| Formula | Symmetry | Theory | Result |
|---|---|---|---|
| trigonal InGa12AlN14 | P3 | derived from HSE06 and from r²SCAN's bands fitted to HSE06's (with spin-orbit coupling) | computed band gap with spin-orbit coupling 3.08 eV |
| monoclinic Sc8Se3S4 | C2/m | r2SCAN meta-GGA | elastic constant (C44) 31.6 GPa; elastic constant (C55) 31.4 GPa; elastic constant (C66) 31.4 GPa; elastic constant (C15) -1.9 GPa; elastic constant (C25) -0.3 GPa; elastic constant (C35) -2.4 GPa |